Calculated properties

Q: What does r²SCAN give for RhCu6Au in P4/mmm?
A: The Rh 4d PDOS per atom integrated over occupied states is 8.6, the occupied Rh 4d band centre relative to EF is -2.09 eV, the Cu 3d PDOS per atom integrated over occupied states is 9.8, the occupied Cu 3d band centre relative to EF is -2.56 eV, the Au 5d PDOS per atom integrated over occupied states is 9.7 and the occupied Au 5d band centre relative to EF is -5.11 eV.

Q: What does r2SCAN+rVV10 give for C9H13N5S2 in P-1, triclinic?
A: The C 2p PDOS per atom integrated over occupied states is 2.6, the band center ε_2p − E_VBM of occupied C states is -5.86 eV, the H 1s PDOS per atom integrated over occupied states is 0.6, the band center ε_1s − E_VBM of occupied H states is -6.46 eV, the N 2p PDOS per atom integrated over occupied states is 3.6 and the band center ε_2p − E_VBM of occupied N states is -5.74 eV.

Task: estimate the r2SCAN+rVV10 result for Ga2MnSe3Te in P1, triclinic.
Answer: Mn 3d PDOS per atom integrated over occupied states 5.3, band center ε_3d − E_VBM of occupied Mn states -2.86 eV, Ga 4s PDOS per atom integrated over occupied states 1.1, band center ε_4s − E_VBM of occupied Ga states -7.17 eV, Ga 4p PDOS per atom integrated over occupied states 1.8 and Te 5s PDOS per atom integrated over occupied states 1.7

Q: What does r²SCAN give for AgBaGeLiS4 in I-4, tetragonal?
A: The Ag 4d PDOS per atom integrated over occupied states is 9.9, the band center ε_4d − E_VBM of occupied Ag states is -3.26 eV, the Ba 5p PDOS per atom integrated over occupied states is 6.0, the band center ε_5p − E_VBM of occupied Ba states is -12.61 eV, the Ge 4s PDOS per atom integrated over occupied states is 1.2 and the band center ε_4s − E_VBM of occupied Ge states is -10.48 eV.

Task: estimate the r²SCAN result for Al3Hf2Sc in Imma, orthorhombic.
Answer: Sc 3d PDOS per atom integrated over occupied states 1.9, occupied Sc 3d band centre relative to EF -1.66 eV, Hf 5d PDOS per atom integrated over occupied states 3.2, occupied Hf 5d band centre relative to EF -1.97 eV, Al 3p PDOS per atom integrated over occupied states 2.3 and occupied Al 3p band centre relative to EF -2.86 eV

Q: What does r²SCAN give for In2YZr in Pmmm, orthorhombic?
A: The Y 4d PDOS per atom integrated over occupied states is 2.2, the occupied Y 4d band centre relative to EF is -1.91 eV, the Zr 4d PDOS per atom integrated over occupied states is 3.1, the occupied Zr 4d band centre relative to EF is -1.52 eV, the In 5s PDOS per atom integrated over occupied states is 1.1 and the occupied In 5s band centre relative to EF is -5.96 eV.

Task: estimate the r2SCAN+rVV10 result for GaLaTe2 in P21/m, monoclinic.
Answer: La 5d PDOS per atom integrated over occupied states 2.0, La 4f PDOS per atom integrated over occupied states 0.2, band center ε_4f − E_VBM of occupied La states -1.31 eV, Ga 4s PDOS per atom integrated over occupied states 1.5, band center ε_4s − E_VBM of occupied Ga states -4.71 eV and Ga 4p PDOS per atom integrated over occupied states 1.6

Task: estimate the r²SCAN result for ZrFe10Si2 in Immm.
Answer: Zr 4d PDOS per atom integrated over occupied states 3.2, occupied Zr 4d band centre relative to EF -2.56 eV, Fe 3d PDOS per atom integrated over occupied states 6.8, occupied Fe 3d band centre relative to EF -2.60 eV, Si 3p PDOS per atom integrated over occupied states 3.3 and occupied Si 3p band centre relative to EF -4.44 eV